First-principles data

Formula, Space group, Method, Result
CoMnCrO4, #74, r²SCAN+U, modulus of rigidity 65.9 GPa; elastic modulus 177 GPa; transverse contraction ratio 0.34; calculated density 5.29 g/cm^3; bulk modulus 190 GPa; elastic anisotropy (universal index) 0.58
Cs5P2I, #140, r²SCAN+rVV10, modulus of rigidity 6 GPa; elastic modulus 14 GPa